Calculated properties

According to r2SCAN, ScIr$_{3}$B [Pm-3m] has a bulk modulus of 257 GPa.

According to r2SCAN+U+rVV10, Fe$_{2}$SnCl$_{8}$ [C2/m] has an atomic volume of 27.9 A^3/atom.

At the r2SCAN+rVV10 level, Tl$_{8}$PaSe$_{6}$ [R-3] shows an E$_{f}$ of -0.68 eV per atom.

According to r2SCAN + spin-orbit coupling, Zr$_{3}$Co$_{8}$Au [P3m1] has a spin magnetization μ₀M of 0.73 T.

At the HSE06 + spin-orbit coupling level, Ba$_{4}$As$_{2}$S [I-42d] shows a Seebeck coefficient at zero doping and T = 900 K of -390 μV K⁻¹.

At the r2SCAN+rVV10 level, a-Hf$_{18}$Al$_{12}$Ti$_{5.3}$O$_{64.7}$ (remark: a learned potential made the glass; this method failed its lab check; its conductivities tend to be low) shows a κ$_{AF}$ at 100 K of 0.397 W/(m·K), a κ$_{AF}$ at 150 K of 0.584 W/(m·K), a κ$_{AF}$ at 200 K of 0.735 W/(m·K), a κ$_{AF}$ at 250 K of 0.848 W/(m·K), a κ$_{AF}$ at 400 K of 1.04 W/(m·K) and a κ$_{AF}$ at 500 K of 1.10 W/(m·K).

According to r2SCAN, La$_{5}$Fe$_{3}$Ga$_{2}$ [I2$_{1}$3] has a per-atom electron population of the occupied Ga(4s) states of 1.2, an occupied Ga 4s band center relative to the Fermi level of -6.38 eV, a per-atom electron population of the occupied Ga(4p) states of 2.3 and an occupied Ga 4p band center relative to the Fermi level of -1.93 eV.

According to r2SCAN, Co$_{2}$Ni$_{9}$Ga [P4/mmm] has a mean Bader atomic volume of cobalt of 10.3 Å^3, a mean Bader atomic volume of nickel of 10.9 Å^3 and a mean Bader atomic volume of gallium of 10.9 Å^3.

At the r2SCAN level, Sc$_{2}$AgAu [P4/mmm] shows a dip position in the reflection spectrum of 520 nm and a dip reflectance of 27 %.

At the r2SCAN level, Ba2IrCuGa6 [R-3m] shows a total DOS at the Fermi energy calculated with SOC of 0.40 per eV per atom.

At the PET-MAD-S 1.6 (machine-learned potential) level, Ag$_{2}$CaSnCl$_{6}$ [R3] shows a lowest zone-center optical phonon frequency (negative if imaginary) of 38.81 cm-1.

According to r2SCAN, ZnIn$_{2}$GeN$_{4}$ [I-42m] (remark: signs depend on the cell's orientation) has a linear EO (Pockels) coefficient r$_{63}$ of -1.71 pm/V and a linear EO (Pockels) coefficient r$_{41}$ of -1.22 pm/V.